formula & symmetry & case & theory & result & measured \\
\hline
Bi4InTe7 & P-3m1 & - & r2SCAN+rVV10 & E above hull 19 meV/atom; cohesive energy 2.81 eV/atom; D(E$_F$) 0.33 per eV per atom; Sommerfeld parameter γ from the bare DOS at E$_F$ 9.4 mJ/(mol K²); ρ 7.50 g/cm^3; formation energy with SOC -0.216 eV/atom & - \\
alpha-beryllium chloride (BeCl2) & - & - & r2SCAN+rVV10 & C$_v$(50 K) 17.1 J/(mol K); C$_v$(100 K) 33.0 J/(mol K); C$_v$(200 K) 51.3 J/(mol K); C$_v$(298 K) 60.9 J/(mol K); C$_v$(600 K) 70.5 J/(mol K); C$_v$(1000 K) 73.2 J/(mol K) & BeCl2 (phase not stated): heat capacity = 62.4 J/(mol K) (298 K) \\
B2 iron monosilicide (FeSi) & - & - & DFT-r2SCAN & C$_v$(50 K) 2.0 J/(mol K); C$_v$(100 K) 13.4 J/(mol K); C$_v$(200 K) 33.2 J/(mol K); C$_v$(298 K) 41.0 J/(mol K); C$_v$(600 K) 47.4 J/(mol K); C$_v$(1000 K) 49.0 J/(mol K) & FeSi (P213): heat capacity = 49.2 J/(mol K) (298 K) \\
NiAgS$_4$ & P2/c & - & DFT-r2SCAN & E above hull 124 meV/atom; cohesive energy 3.35 eV/atom; D(E$_F$) 0.70 per eV per atom; Sommerfeld parameter γ from the bare DOS at E$_F$ 9.90 mJ/(mol K²); ρ 4.34 g/cm^3 & - \\
Pt$_7$CaSb$_2$P$_2$ & I4/mmm & - & DFT-r2SCAN & E above hull 65 meV/atom; cohesive energy 5.10 eV/atom; D(E$_F$) 0.45 per eV per atom; Sommerfeld parameter γ from the bare DOS at E$_F$ 12.7 mJ/(mol K²); ρ 12.53 g/cm^3; formation energy with SOC -0.583 eV/atom & - \\
InAgScY & F$\bar{4}$3m & - & DFT-r2SCAN & E above hull 18 meV/atom; cohesive energy 3.80 eV/atom; D(E$_F$) 0.62 per eV per atom; Sommerfeld parameter γ from the bare DOS at E$_F$ 5.88 mJ/(mol K²); ρ 6.33 g/cm^3 & - \\
Cu3VS2Te2 & Cmm2 & - & DFT-PBEsol & lowest optical phonon frequency at Γ (imaginary shown as negative) 63.91 1/cm; linear CTE α$_{avg}$ (300 K) 10.62 ppm/K; thermodynamic Grüneisen parameter γ$_{th}$ at 300 K 0.773; heat capacity at 300 K under constant pressure 184.08 J/(mol K); third-law entropy at 298.15 K 259.04 J/(mol K) & - \\
Zn$_4$Au$_4$Ca$_3$ & Immm & - & DFT-r2SCAN & E above hull 0.0 meV/atom; cohesive energy 2.97 eV/atom; D(E$_F$) 0.41 per eV per atom; Sommerfeld parameter γ from the bare DOS at E$_F$ 10.8 mJ/(mol K²); ρ 8.66 g/cm^3; formation energy with SOC -0.634 eV/atom & - \\
Rh$_6$Ti$_2$B & Fm$\bar{3}$m & - & PBEsol+DMFT & Sommerfeld parameter γ 15.075 mJ/(mol K²) & - \\
Al$_6$Pd$_5$Mg & Cmmm & - & DFT-r2SCAN & E above hull 78 meV/atom; cohesive energy 4.38 eV/atom; D(E$_F$) 0.26 per eV per atom; Sommerfeld parameter γ from the bare DOS at E$_F$ 7.2 mJ/(mol K²); ρ 6.78 g/cm^3 & - \\
TaTi$_2$ScC$_4$ & I4/mmm & - & DFT-r2SCAN & E above hull 41 meV/atom; cohesive energy 7.34 eV/atom; D(E$_F$) 0.13 per eV per atom; Sommerfeld parameter γ from the bare DOS at E$_F$ 2.40 mJ/(mol K²); ρ 7.04 g/cm^3; formation energy with SOC -0.863 eV/atom & - \\
BaRhSb & P213 & - & r2SCAN+rVV10 & E above hull 18 meV/atom; cohesive energy 4.51 eV/atom; D(E$_F$) 0.25 per eV per atom; Sommerfeld parameter γ from the bare DOS at E$_F$ 1.74 mJ/(mol K²); ρ 6.98 g/cm^3; formation energy with SOC -0.890 eV/atom & - \\
TiSbCO$_5$ & C2/m & - & PET-MAD, harmonic, at constant volume, on a structure that the potential relaxed and DFT didn't & harmonic heat capacity at 298 K by a learned potential 140.8 J/(mol K) & - \\
Gd3MnB7 & Cmcm & - & DFT-r2SCAN & E above hull 13 meV/atom; cohesive energy 5.89 eV/atom; D(E$_F$) 0.26 per eV per atom; Sommerfeld parameter γ from the bare DOS at E$_F$ 6.7 mJ/(mol K²); ρ 7.74 g/cm^3 & - \\
Au$_2$MgY$_2$ & P4/mbm & - & DFT-r2SCAN & E above hull 18 meV/atom; cohesive energy 4.17 eV/atom; D(E$_F$) 0.95 per eV per atom; Sommerfeld parameter γ from the bare DOS at E$_F$ 11.15 mJ/(mol K²); ρ 8.37 g/cm^3; formation energy with SOC -0.843 eV/atom & - \\
LiSbO$_3$ (lithium antimonate) & Pnna & - & DFT-r2SCAN & C$_v$(50 K) 9.0 J/(mol K); C$_v$(100 K) 31.0 J/(mol K); C$_v$(200 K) 68.5 J/(mol K); C$_v$(298 K) 90.5 J/(mol K); C$_v$(600 K) 114.0 J/(mol K); C$_v$(1000 K) 120.5 J/(mol K) & - \\
MnPaNSe2 & P4/nmm & - & DFT-r2SCAN & E above hull 30 meV/atom; cohesive energy 5.45 eV/atom; D(E$_F$) 0.14 per eV per atom; Sommerfeld parameter γ from the bare DOS at E$_F$ 1.70 mJ/(mol K²); ρ 7.85 g/cm^3; formation energy with SOC -1.570 eV/atom & - \\
ScHf2ZrAs4 & P2/m & - & DFT-r2SCAN & E above hull 43 meV/atom; cohesive energy 5.51 eV/atom; D(E$_F$) 0.42 per eV per atom; Sommerfeld parameter γ from the bare DOS at E$_F$ 7.92 mJ/(mol K²); ρ 8.23 g/cm^3; formation energy with SOC -1.271 eV/atom & - \\
GaTi$_2$C & R3m & - & PBEsol+DMFT & Sommerfeld parameter γ 3.048 mJ/(mol K²) & - \\
NiPdCo & Imm2 & - & PBEsol+DMFT & Sommerfeld parameter γ 98.73 mJ/(mol K²) & - \\
HoCoIn5 & No. 123 & - & DFT-r2SCAN & E above hull 0.0 meV/atom; D(E$_F$) 0.31 per eV per atom; Sommerfeld parameter γ from the bare DOS at E$_F$ 5.11 mJ/(mol K²); ρ 8.69 g/cm^3 & - \\
Zn$_3$Au$_2$Ba & C2/m & - & DFT-r2SCAN & E above hull 48 meV/atom; cohesive energy 2.66 eV/atom; D(E$_F$) 0.33 per eV per atom; Sommerfeld parameter γ from the bare DOS at E$_F$ 4.62 mJ/(mol K²); ρ 9.25 g/cm^3; formation energy with SOC -0.457 eV/atom & - \\
(110) RuZr$_3$O surface & Cmcm & 9.4 Å film & PBEsol+DMFT & Sommerfeld parameter γ 11.075 mJ/(mol K²) & - \\
Al$_3$Fe$_5$B$_2$ & P4/mbm & - & DFT-r2SCAN & E above hull 114 meV/atom; cohesive energy 4.81 eV/atom; D(E$_F$) 0.43 per eV per atom; Sommerfeld parameter γ from the bare DOS at E$_F$ 10.2 mJ/(mol K²); ρ 5.90 g/cm^3 & - \\